Computed values

[PBEsol] Ti5Si2C3 [R-3m]: e-ph-limited resistivity at 300 K, minimised over current direction = 11.94 micro-ohm cm, electrical resistivity anisotropy ratio (max/min) = 3.28, phonon-limited electrical resistivity at 77 K from the Ziman formula = 1.48 micro-ohm cm, phonon-limited (1/ρ)(dρ/dT) at T = 300 K = 0.426 % per K, Drude relaxation time at 300 K = 20.4 fs, plasma frequency (PBEsol) = 3.93 eV
[r2SCAN] MgCoGa4 intermetallic [Pmma], spin-orbit: if heavy: e-ph-limited resistivity at 300 K, minimised over current direction = 11.88 micro-ohm cm, electrical resistivity anisotropy ratio (max/min) = 2.37, r2SCAN Ziman electron-phonon resistivity at 77 K, SOC-corrected where applicable = 3.12 micro-ohm cm, relative increase in electron-phonon resistivity with temperature at 300 K in r²SCAN (spin-orbit correction included, if any) = 0.358 % per K, electron Drude lifetime τ_D at T = 300 K from r2SCAN, with spin–orbit correction if any = 16.1 fs, plasma frequency (r2SCAN, with any SOC correction) = 4.04 eV
[PBEsol] vanadium gallium carbide V6GaC4 [Cmcm]: e-ph-limited resistivity at 300 K, minimised over current direction = 40.73 micro-ohm cm, electrical resistivity anisotropy ratio (max/min) = 1.56, phonon-limited electrical resistivity at 77 K from the Ziman formula = 3.49 micro-ohm cm, phonon-limited (1/ρ)(dρ/dT) at T = 300 K = 0.444 % per K, Drude relaxation time at 300 K = 14.2 fs, plasma frequency (PBEsol) = 2.72 eV